According to r2SCAN, LiInTe2 (space group P-3m1) has a unit cell volume of 109.5 Å³, a number of formula units Z of 1 and a volume per atom of 27.37 Å³. According to GFN1-xTB (tight binding), ordered Sn$_{0.7}$Si$_{0.3}$ (space group R3m, no. 160) has a cell volume V (hexagonal axes, 30 atoms) of 901.8 Å³. According to LDA, PdAuNiSn$_2$ (space group P3m1, no. 156) has a unit cell volume (5 atoms) of 88.65 Å³ and a volume per atom of 17.73 Å³. According to r2SCAN, Zr$_2$PdCu (space group P4/mmm, no. 123) has a cell volume of 72.04 Å³ and a number of formula units Z of 1. At the r²SCAN+rVV10 level, Sr2CaNi3Si6 (space group C2/m) shows a unit cell volume of 438.6 Å³ and a number of formula units Z of 2. According to optB86b-vdW, LaRu$_2$GeP (space group I4mm, no. 107) has a unit cell volume of 177.3 Å³ and a number of formula units Z of 2. At the r2SCAN level, WAl2Mo2C5 (space group R3m) shows a unit cell volume (hexagonal axes, Z = 3) of 303.4 Å³. According to rev-vdW-DF2, Hf$_3$NbC$_4$ (space group Pm$\bar{3}$m, no. 221) has a unit cell volume of 96.44 Å³, a number of formula units Z of 1 and a volume per atom of 12.06 Å³. At the PBEsol level, Eu$_2$BiSb$_2$ (space group Immm, no. 71) shows a volume of the unit cell of 296.9 Å³ and a number of atoms in the cell of 10. At the PET-OMat-S (machine-learned potential) level, GaBSb$_2$ (space group R3m, no. 160) shows a cell volume (hexagonal axes, Z = 6) of 571.4 Å³ and a volume per atom of 23.81 Å³. At the HSE06 level, KTiPSe5 (space group C2/m) shows a unit cell volume of 955.8 Å³ and a number of formula units Z of 4. At the PBEsol level, NaLiAgSb (space group F$\bar{4}$3m, no. 216) shows a volume of the conventional unit cell (16 atoms) of 312.2 Å³. At the MS-B86bl level, Zr$_3$ScIn$_2$Al$_2$ (space group I4mm, no. 107) shows a conventional cell volume of 331.0 Å³, a number of atoms in the cell of 16 and a volume per atom of 20.69 Å³. According to B3LYP, rhombohedral SbI3 (space group R-3) (remark: it relaxed far from the starting structure) has a unit cell volume (hexagonal axes, 24 atoms) of 2062 Å³ and a volume per atom of 85.92 Å³. At the PBEsol level, Ba-122 (Ba122) (remark: doubtful: a missing or small moment may come from starting with too little spin, or none) shows a unit cell volume (10 atoms) of 189.4 Å³ and a volume per atom of 18.94 Å³. According to r2SCAN, Ni$_2$PdPt$_2$ (space group R$\bar{3}$m, no. 166) has a cell volume V (hexagonal axes) of 206.4 Å³ and a number of formula units Z of 3. At the r2SCAN level, antifluorite magnesium germanide shows a conventional cell volume of 256.6 Å³ and a number of atoms in the cell of 12. At the PBEsol level, Ta$_2$Mo$_2$GeSi (space group P4mm, no. 99) shows a conventional cell volume of 93.99 Å³ and a number of formula units Z of 1. According to r2SCAN, rock salt niobium carbide has a volume of the unit cell of 90.03 Å³, a number of formula units Z of 4 and a volume per atom of 11.25 Å³. According to PBEsol, Mn$_3$Ga (space group Pm$\bar{3}$n, no. 223) has a unit cell volume of 89.88 Å³ and a number of formula units Z of 2. At the r2SCAN level, MnAu$_4$Ga (space group P$\bar{1}$, no. 2) shows a unit cell volume (12 atoms) of 204.0 Å³. At the optB86b-vdW level, Fe$_4$O$_5$ (space group Cmcm, no. 63) shows a unit cell volume (36 atoms) of 348.5 Å³ and a volume per atom of 9.680 Å³. According to r2SCAN, A15 Mo$_3$Sn (space group Pm$\bar{3}$n, no. 223) has a cell volume V (Z = 2) of 132.2 Å³. At the PBEsol level, MnCu$_5$Sb (space group P4/mmm, no. 123) shows a unit-cell volume (Z = 1) of 99.17 Å³. According to r2SCAN, Sr$_3$Ge$_2$O$_7$ (space group I4/mmm, no. 139) has a cell volume V (Z = 2) of 291.4 Å³ and a volume per atom of 12.14 Å³. According to r²SCAN+rVV10, Ge$_3$BrI$_5$ (space group P3m1, no. 156) has a cell volume V (9 atoms) of 311.0 Å³ and a volume per atom of 34.56 Å³. According to MS-B86bl, LaYCN$_2$O$_2$ (space group P3m1, no. 156) (remark: doubtful: the cell isn't fully relaxed) has a unit-cell volume of 108.6 Å³, a number of formula units Z of 1 and a volume per atom of 15.52 Å³. According to r2SCAN, Li$_2$Sr$_2$IF$_5$ (space group P4/nmm, no. 129) has a unit cell volume (Z = 2) of 330.4 Å³ and a volume per atom of 16.52 Å³. At the BLYP level, IrNiCu$_2$ (space group Pmm2, no. 25) shows a cell volume of 52.35 Å³ and a number of atoms in the cell of 4. At the PET-OMat-S (machine-learned potential) level, Ca$_2$CdIn (space group P4/mmm, no. 123) shows a unit cell volume of 114.8 Å³, a number of formula units Z of 1 and a volume per atom of 28.69 Å³. According to rigid-ion Morse (force field), lithium aluminate (space group R$\bar{3}$m, no. 166) has a unit cell volume (hexagonal axes) of 119.4 Å³ and a number of formula units Z of 3. At the r2SCAN level, Zr$_4$RhCo (space group I422, no. 97) shows a volume of the unit cell of 230.2 Å³ and a number of formula units Z of 2.